Simulation summary

| compound | space group | case | theory | remark | result |
|---|---|---|---|---|---|
| Ga2AlVO6 | C2/c | - | r2SCAN+U | - | absolute value of eQV_zz/h at the aluminum nucleus 3.30 MHz; highest Al NQR frequency 0.939 MHz; EFG V_zz (V) -7.10 ×10²¹ V/m²; EFG asymmetry (V) 0.49; absolute value of eQV_zz/h at the vanadium nucleus 8.93 MHz; highest V NQR frequency 1.87 MHz |
| Ba2HgTe2F2 | P-4m2 | - | r2SCAN+rVV10 shifted to the HSE06 gap | - | RI at 589 nm (polarization ⊥ c) 2.86; refractive index for 589 nm light polarised parallel to the c-axis 2.64 |
| Nb3FeB7 | Cmcm, orthorhombic | - | DFT-r2SCAN | - | resistivity–mean free path product along the worst axis 22.8 ×10⁻¹⁶ Ω m² |
| Li2PdO2 | Immm | O vacancy | r2SCAN with HSE06 band edges | further charges may be stable | zero-phonon transition energy for hole capture by the q = -1 defect 2.45 eV; Franck–Condon relaxation energy on hole trapping by the -1 charge state 0.68 eV; average phonon energy for hole capture in charge state -1 56 meV; lower bound on the electron–phonon coupling strength (Huang–Rhys S) for hole capture at defect charge -1 12.3; classical nonradiative hole-trapping barrier (defect charge -1 before capture) 1.14 eV; emission maximum assuming radiative hole capture by a center of charge -1 1.77 eV |
| LiNiO2 | P2_1/c, monoclinic | - | r2SCAN+U | - | b-axis hole mass m_h,b 1.0 m0; m_h* (5° from c*) 1.3 m0; hole effective mass m_h* at 5° from [100] 2.6 m0 |
| Ga8Bi3Sb5 | P-4, tetragonal | - | r2SCAN+rVV10 | - | E_f -0.12 eV atom⁻¹ |
| Ru3GaGe2 | P4/mmm, tetragonal | - | DFT-r2SCAN | - | volume per atom 13.5 Å³/atom |
| BN | F-43m, cubic | H–vacancy complex (H_i–V_N) | PBE0 | v_N–H_i(-1) can rearrange into a lower defect; v_N–H_i can rearrange into a lower defect | (0/-1) CTL above the VBM 5.52 eV |
| Cs2LiSb | F-43m, cubic | - | DFT-r2SCAN | - | electron band mass 0.19 m0 |
| CoNiSi2 | P21/m | 1 + 1 superlattice | DFT (LDA) | - | DOS near E_F (about ±0.4 eV) 0.367 states/eV per atom |
| Sr2MgP2 | Cmc2_1, orthorhombic | - | PET-MAD-S 1.6 (machine-learned potential) | - | softest optical mode frequency at q = 0 (negative if unstable) 85.99 1/cm; Tr(κ_L)/3 at room temperature 2.936 W/m·K; isotopically pure lattice thermal conductivity κ_pure at room temperature, averaged over x, y and z 2.964 W/m·K |
| CoPt2S4 | Imma | - | DFT-r2SCAN | - | total DOS at the Fermi energy calculated with SOC 0.45 per eV per atom; cohesive energy with SOC 4.22 eV atom⁻¹ |
| SrGeIrO6 | P-31c | - | DFT-HSE06 | - | electronic dielectric constant 4.93; index of refraction (n) 2.22; optical anisotropy Δn 0.520; normal-incidence reflectivity from ε_∞ 0.144; electronic part of the polarisability (α_el) 16.4 Å³ per formula unit |
| YO | Fddd, orthorhombic | - | DFT-HSE06 | - | theoretical band gap E_g 0.00 eV |
| Na2RaU2O7 | I4/mmm | - | r2SCAN+U | - | volume per atom 16.0 Å³/atom |
| YSn5 | Pmmn | - | DFT-r2SCAN | - | EFG V_zz (Y) 1.99 ×10²¹ V/m²; EFG asymmetry (Y) 0.99 |